{"formula": "tetragonal K7O2Br3", "sg": "No. 139", "xc": "r²SCAN+rVV10", "ΔE_hull [meV per atom]": 1, "cohesion energy [eV/atom]": 2.98, "ρ [g cm⁻³]": 2.60}
{"formula": "rhombohedral IrTe2Br", "sg": "No. 160", "xc": "r²SCAN+rVV10", "ΔE_hull [meV per atom]": 81, "cohesion energy [eV/atom]": 3.80, "ρ [g cm⁻³]": 7.27, "SOC-corrected formation energy [eV/atom]": -0.262}
{"formula": "monoclinic BaP3", "sg": "No. 12", "xc": "r²SCAN+rVV10", "ΔE_hull [meV per atom]": 0.0, "cohesion energy [eV/atom]": 4.07, "ρ [g cm⁻³]": 3.89}
{"formula": "monoclinic ZnGe2F6", "sg": "No. 15", "xc": "r²SCAN+rVV10", "ΔE_hull [meV per atom]": 120, "cohesion energy [eV/atom]": 3.95, "ρ [g cm⁻³]": 3.54}
{"formula": "trigonal MnPbKBr6", "sg": "No. 163", "xc": "r²SCAN+U+rVV10", "ΔE_hull [meV per atom]": 84, "ρ [g cm⁻³]": 4.24, "SOC-corrected formation energy [eV/atom]": -1.120}
{"formula": "monoclinic RuHgCsBr6", "sg": "No. 5", "xc": "r²SCAN+rVV10", "ΔE_hull [meV per atom]": 72, "cohesion energy [eV/atom]": 2.68, "ρ [g cm⁻³]": 4.60, "SOC-corrected formation energy [eV/atom]": -0.773}
{"formula": "monoclinic Ba4PSe2Br", "sg": "No. 10", "xc": "r²SCAN+rVV10", "ΔE_hull [meV per atom]": 35, "cohesion energy [eV/atom]": 4.51, "ρ [g cm⁻³]": 4.69}
{"formula": "tetragonal Sn2Cs3Br7", "sg": "No. 139", "xc": "r²SCAN+rVV10", "ΔE_hull [meV per atom]": 9, "cohesion energy [eV/atom]": 3.10, "ρ [g cm⁻³]": 4.08, "SOC-corrected formation energy [eV/atom]": -1.458}
{"formula": "MgHgS2", "sg": "P-4m2", "xc": "r²SCAN", "ΔE_hull [meV per atom]": 37, "cohesion energy [eV/atom]": 2.94, "ρ [g cm⁻³]": 4.95, "SOC-corrected formation energy [eV/atom]": -0.929}
{"formula": "monoclinic ZnLiH3", "sg": "No. 11", "xc": "r²SCAN+rVV10", "ΔE_hull [meV per atom]": 41, "cohesion energy [eV/atom]": 2.22, "ρ [g cm⁻³]": 2.55}
{"formula": "rhombohedral Gd4Ba3O9", "sg": "No. 155", "xc": "r²SCAN", "ΔE_hull [meV per atom]": 33, "cohesion energy [eV/atom]": 6.34, "ρ [g cm⁻³]": 6.94}
{"formula": "monoclinic CeNa4O4", "sg": "No. 12", "xc": "r²SCAN", "ΔE_hull [meV per atom]": 10, "cohesion energy [eV/atom]": 4.41, "ρ [g cm⁻³]": 3.55}
{"formula": "orthorhombic Fe4OF7", "sg": "No. 36", "xc": "r²SCAN+U", "ΔE_hull [meV per atom]": 29, "ρ [g cm⁻³]": 4.29}
{"formula": "NH4FrF2", "sg": "Pnma", "xc": "r²SCAN", "ΔE_hull [meV per atom]": 0.0, "ρ [g cm⁻³]": 4.36, "SOC-corrected formation energy [eV/atom]": -1.399}
{"formula": "C12H14Cl2N2Pd", "sg": "P-1", "xc": "r²SCAN+rVV10", "ΔE_hull [meV per atom]": 185, "cohesion energy [eV/atom]": 4.73, "ρ [g cm⁻³]": 1.90}
{"formula": "monoclinic PaMg2Tl3S6", "sg": "No. 12", "xc": "r²SCAN", "ΔE_hull [meV per atom]": 0.0, "cohesion energy [eV/atom]": 4.10, "ρ [g cm⁻³]": 6.19, "SOC-corrected formation energy [eV/atom]": -1.252}
{"formula": "monoclinic K4SbBr", "sg": "No. 15", "xc": "r²SCAN+rVV10", "ΔE_hull [meV per atom]": 68, "cohesion energy [eV/atom]": 2.29, "ρ [g cm⁻³]": 2.14, "SOC-corrected formation energy [eV/atom]": -0.959}
{"formula": "monoclinic W2CeTlO8", "sg": "No. 15", "xc": "r²SCAN+U", "ΔE_hull [meV per atom]": 0.0, "ρ [g cm⁻³]": 8.18}
{"formula": "hexagonal VCrS4", "sg": "No. 187", "xc": "r²SCAN+rVV10", "ΔE_hull [meV per atom]": 103, "cohesion energy [eV/atom]": 4.37, "ρ [g cm⁻³]": 3.68}
{"formula": "rhombohedral ScLa3Rb4Se8", "sg": "No. 166", "xc": "r²SCAN+rVV10", "ΔE_hull [meV per atom]": 26, "cohesion energy [eV/atom]": 4.62, "ρ [g cm⁻³]": 4.64}
{"formula": "trigonal Zn2Tl3NaF8", "sg": "No. 164", "xc": "r²SCAN", "ΔE_hull [meV per atom]": 62, "cohesion energy [eV/atom]": 3.55, "ρ [g cm⁻³]": 6.39, "SOC-corrected formation energy [eV/atom]": -2.268}
{"formula": "rhombohedral In3K2CsF12", "sg": "No. 166", "xc": "r²SCAN", "ΔE_hull [meV per atom]": 51, "cohesion energy [eV/atom]": 4.01, "ρ [g cm⁻³]": 3.72}
{"formula": "triclinic BaCr2Se4O12", "sg": "No. 2", "xc": "r²SCAN+U", "ΔE_hull [meV per atom]": 0.0, "ρ [g cm⁻³]": 4.54}
{"formula": "monoclinic TiIn2SrF8", "sg": "No. 10", "xc": "r²SCAN+U+rVV10", "ΔE_hull [meV per atom]": 143, "ρ [g cm⁻³]": 4.25}
{"formula": "RbNaTcCl6", "sg": "P-31c", "xc": "r²SCAN+rVV10", "ΔE_hull [meV per atom]": 65, "cohesion energy [eV/atom]": 3.43, "ρ [g cm⁻³]": 2.57}
{"formula": "rhombohedral Sm5Pm3N8", "sg": "No. 166", "xc": "r²SCAN", "remark": "4f levels left out", "ΔE_hull [meV per atom]": 1, "ρ [g cm⁻³]": 8.26}
{"formula": "trigonal V3Si2O9H4", "sg": "No. 157", "xc": "r²SCAN+U+rVV10", "ΔE_hull [meV per atom]": 42, "ρ [g cm⁻³]": 3.26}
{"formula": "C8H6BCl2N", "sg": "P-1", "xc": "r²SCAN+rVV10", "ΔE_hull [meV per atom]": 320, "cohesion energy [eV/atom]": 5.05, "ρ [g cm⁻³]": 1.60}
{"formula": "triclinic C10H12N2NiO6S2", "sg": "No. 2", "xc": "r²SCAN+rVV10", "ΔE_hull [meV per atom]": 250, "cohesion energy [eV/atom]": 4.73, "ρ [g cm⁻³]": 2.04}
{"formula": "monoclinic NpPa2Rb2Se6", "sg": "No. 12", "xc": "r²SCAN+rVV10", "ΔE_hull [meV per atom]": 42, "cohesion energy [eV/atom]": 4.97, "ρ [g cm⁻³]": 5.93, "SOC-corrected formation energy [eV/atom]": -1.617}
{"formula": "orthorhombic WCaBa2N4", "sg": "No. 59", "xc": "r²SCAN", "ΔE_hull [meV per atom]": 63, "cohesion energy [eV/atom]": 5.31, "ρ [g cm⁻³]": 5.93, "SOC-corrected formation energy [eV/atom]": -1.143}
{"formula": "orthorhombic Au5Rb7O2", "sg": "No. 71", "xc": "r²SCAN", "ΔE_hull [meV per atom]": 4, "cohesion energy [eV/atom]": 2.67, "ρ [g cm⁻³]": 6.11, "SOC-corrected formation energy [eV/atom]": -0.627}